monoclinic SiGe3O8 (P2/m) by r2SCAN+rVV10 -> unit cell volume 106.4 Å³, number of formula units Z 1, volume per atom 8.863 Å³